Crystal  Symmetry  Case  Method  Remark  Result
rhombohedral Bi2Te3 (0001)/cubic ZnS (110) interface  -  -  r2SCAN+rVV10  -  separation work 0.264 J/m²; shortest nearest-neighbour distance across the interface 3.27 Å; interfacial dipole -0.344 eV
rhombohedral ThTcCl  R-3m  -  HSE06  -  computed VBM–CBM gap 0.0 eV
monoclinic BaBi2O4  C2/m  Sc at the Ba position  a hydrogen-like model (on r2SCAN+rVV10's band mass)  a hydrogen-like estimate  HSE06 donor charge transition level below the conduction band minimum 0.03 eV; deepest defect energy level above the VBM or below the CBM, whichever is closer (DFT-HSE06) 0.03 eV
rhombohedral ordered Cd0.5Mg0.5S  R3m  -  SCAN+rVV10  -  atomic volume 24 Å3/atom
triclinic CaNiP2O7  P-1  -  HSE06  -  high-frequency relative permittivity 2.87; refr. index 1.69; birefringence 0.024; electronic zero-frequency reflectivity R(0) 0.066; high-frequency polarizability α∞ 11.4 Å³ per formula unit
ZnO (000-1) with a Hf2Pd overlayer  -  -  r2SCAN  -  interface energy -4.36 J/m²
KBiO2  C2/c  -  derived from HSE06, and from the study of self-trapping (r2SCAN, with the carrier's self-interaction removed), with any spin-orbit correction  -  computed Eg (incl. any SOC shift) − STH level depth 1.99 eV
hexagonal Sn5W8O22  P6_3/m  -  r2SCAN  -  atomic volume 14 Å3/atom
ZrGeTe  P4/nmm  -  G0W0 from r2SCAN  -  τe at 2 eV (G₀W₀) 10.5 fs; electron λ_inel (2 eV, G₀W₀) 3.9 nm; electron λ_inel (5 eV, G₀W₀) 1.2 nm; τh at 2 eV (G₀W₀) 11.9 fs; G0W0 hole inelastic mean free path at 2 eV 4.6 nm
rhombohedral Sc3CrO6  R-3  -  B3LYP  -  computed VBM–CBM gap 5.1 eV
monoclinic Ti16Ge8O47Se  Pm  -  HSE06  -  computed band gap with SOC 3.64 eV; volumetric mass density 2.57 g/cc; decomposition energy ΔEd (compound minus competing phases) 72 meV atom⁻¹
orthorhombic Mn3VO8  Cmc2_1  -  r2SCAN+U  -  B/G 1.91; longitudinal wave velocity 7.46 km/s; sound velocity vT (shear mode) 4.14 km/s; vm 4.61 km/s; T_Debye 632 K; minimum lattice thermal conductivity 1.9 W/(m K)